Simulation summary

* zinc blende BeTe: the RPA on formation and cohesion (on r2SCAN's orbitals) formation energy E_f at the RPA level -0.57 eV per atom, atomisation energy per atom within the random phase approximation (RPA) 3.27 eV per atom [lab value: cohesive energy = 661 kJ/mol (heats of formation)]
* CaF2-type NiSi2: PBEsol (remark: without LO-TO splitting) highest phonon wavenumber at q = 0 (without LO–TO splitting) 331 cm^-1
* SrIn2O4 in Pnma, orthorhombic, using the r²SCAN-relaxed structure: G0W0 from HSE06 theoretical min. direct gap 4.32 eV [lab value: band gap = 3.6 eV (tunnel structure)]
* CaPdP in P-6m2, hexagonal: r²SCAN width of the energy range where the principal components of Re ε differ in sign 0.69 eV, average interband ε₂ between 800 and 2500 nm 9.1
* β-ZnP2 in P2_1/c, monoclinic: r²SCAN mean Zn on-site force constant 119 N/m, mean P on-site force constant 215 N/m
* RbVOBr3Cl in P1, triclinic: HSE06 theoretical min. direct gap 2.129 eV
* Ba2Au7Ge in P-4m2, tetragonal: r²SCAN bulk modulus K 74 GPa
* ScGeO2(BO3) in P2_1/c, monoclinic: r²SCAN theoretical band gap 4.21 eV
* Co2Pd in I4/mmm, tetragonal: r²SCAN smallest cobalt–cobalt separation d_min 2.37 angstrom, closest Co–Pd contact distance 2.63 angstrom
* Zr2FeNiSb2 in R3m, (01-15) surface, no spin: r²SCAN (remark: may be polar) specific surface energy 1.83 J m⁻²
* hafnon (HfSiO4), complex formed by boron replacing silicon and nitrogen replacing oxygen: HSE06 (remark: B_Si–N_O(+4) has rearranged away from the named sites; shallow levels aren't counted) maximum stable charge 4 e
* ordered Sr0.5Ca0.5AuSb in P-3m1, trigonal: r2SCAN+rVV10 ε″ (interband, 0.5 eV) 11, ε″ (interband, 0.75 eV) 9.0, ε″ (interband, 1 eV) 7.3, ε″ (interband, 1.25 eV) 6.2, ε″ (interband, 1.5 eV) 6.9, ε″ (interband, 2 eV) 21
* ordered ScSi0.5Ge0.5 in Amm2, orthorhombic, under +1.12% shear between [010] and [001]: PBEsol D(E) averaged from about 0.2 eV below to about 0.2 eV above EF 0.505 states/eV per atom, mean Fermi speed 4.403 10⁵ m/s, strain energy per atom 0.433 meV per atom, τ 0.683 GPa
* Hf4Fe2Sn5 in P2/m, monoclinic: r²SCAN plasma frequency ωp 3.27 eV, rms Fermi velocity ⟨v_F²⟩^(1/2) 4.52 ×10⁵ m/s, bulk resistivity × electron mean free path 22.1 ×10⁻¹⁶ Ω m², ωp,min 2.50 eV, ωp,max 4.30 eV, ρλ product along the best axis 13.9 ×10⁻¹⁶ Ω m²
* RuTeSe in P2_1/c, monoclinic: r²SCAN shear modulus 80.7 GPa, elastic modulus (E) 199 GPa, transverse contraction ratio 0.24, crystallographic density Dx 8.21 g/cm3, bulk modulus under hydrostatic loading 125 GPa, elastic anisotropy (universal index) 0.41
* Li2BaPbO4 in I-42m: r²SCAN ε∞ (r2SCAN) 4.01
* LiInMo3O8 in P3m1, trigonal, nitrogen replacing oxygen, defect at 3d (0.5, 0.5, 0.32), synthesis conditions under which it forms most readily: r2SCAN with HSE06 band edges formation energy (charge +1, Fermi level at VBM) 0.74 eV, formation energy (charge 0, Fermi level at VBM) 1.34 eV, formation energy (charge -1, Fermi level at VBM) 2.49 eV
* Ca2MnTaO6 in P-1: r2SCAN+U linear pressure coefficient of Eg -19.2 meV/GPa, theoretical volume deformation potential of the band gap aV 3.08 eV, theoretical volume deformation potential of the minimum direct band gap 2.86 eV, logarithmic volume derivative of the magnetic moment 0.24, bulk modulus under hydrostatic loading 160 GPa
* BaSiV2O8 in P-3m1, trigonal: r²SCAN crystallographic density Dx 3.825 g/cm3, average nearest-neighbor distance ⟨dNN⟩ 1.799 angstrom, lattice parameter a 5.305 angstrom, unit-cell parameter c 7.042 angstrom, mean distance d_avg of the 6 nearest atoms from the Si site 1.766 angstrom
* CuNiTe3 in Cmc21: r²SCAN theoretical fundamental gap including spin–orbit effects 0.00 eV
* Zr2Co2In in P4/mbm, tetragonal, (100) slab: r²SCAN specific surface energy 1.94 J m⁻²
* CuAl2SiTe6 in P2/m, monoclinic: r2SCAN+rVV10 crystallographic density Dx 5.01 g/cm3, energy above the lowest-energy combination of other phases 22 meV per atom, cohesive energy (E_coh) 3.45 eV per atom
* half-Heusler TiCoSb: HSE06, corrected for spin-orbit coupling heat of formation -0.54 eV per atom
* Ca2(Cl2)(SO4)2 in C2/m: r²SCAN CBM effective mass 2.90 m₀
* LiSr2Si3 in Fddd: r²SCAN EFG Vzz (Li) 0.27 ×10²¹ V/m², asymmetry parameter of the electric field gradient at Li 0.06, Li quadrupolar coupling constant CQ (absolute value) 0.264 MHz, max. NQR freq. (Li) 0.132 MHz
* Mg2Ni3Ga2 in R-3m, rhombohedral: r²SCAN lightness (L*) 79, redness (a*) 3, yellowness (b*) 17, chroma C* 18
* Hf6Al7 in R-3m: r²SCAN shear modulus 97.2 GPa, elastic modulus (E) 232 GPa, transverse contraction ratio 0.19, crystallographic density Dx 8.86 g/cm3, bulk modulus under hydrostatic loading 125 GPa, elastic anisotropy (universal index) 0.03
* C9H11AlO2Se in P-1, triclinic: HSE06 theoretical min. direct gap 4.81 eV, theoretical fundamental gap including spin–orbit effects 4.72 eV
* GeAt2 in R-3m: HSE06 theoretical band gap 1.76 eV
* SrCa2FeH8 in P-3m1, trigonal: HSE06 theoretical min. direct gap 4.09 eV, theoretical fundamental gap including spin–orbit effects 3.37 eV
* ordered CuBSe1.5S0.5 in C2, monoclinic: r2SCAN+SOC intrinsic conductivity per unit relaxation time (σ/τ) at T = 900 K 0.00020 ×10¹⁸ per Ω m s
* Hf4SnS7Se3 in P3m1, trigonal: evGW0@r2SCAN theoretical band gap 1.42 eV